- Sn3Ge8Pb (P3m1, trigonal): DFT-PBEsol unit cell volume 325.0 Å³, number of formula units Z 1
- Gd5Mn2O12 (C2/m): DFT-PBE unit-cell volume (38 atoms) 505.0 Å³
- Mg14Cd10Zn3Se26 (R3m): DFT-r2SCAN volume of the unit cell (hexagonal axes) 4283 Å³, number of formula units Z 3, volume per atom 26.94 Å³
- SnZnNi6N2 (P4/mmm, tetragonal): DFT-r2SCAN unit cell volume 109.1 Å³, number of atoms in the cell 10, volume per atom 10.91 Å³
- NbTaAs2 (Imm2, orthorhombic): DFT-PBEsol cell volume V 136.9 Å³, number of atoms in the cell 8
- Ru4NbHf5 (P4/mmm, tetragonal): DFT-PBEsol cell volume (10 atoms) 170.7 Å³
- ZrSrP2O8 (P-3m1, trigonal): SevenNet-0 (machine-learned potential) cell volume V (12 atoms) 175.9 Å³
- InBeN (P21/c): DFT-PBEsol unit-cell volume (Z = 4) 157.8 Å³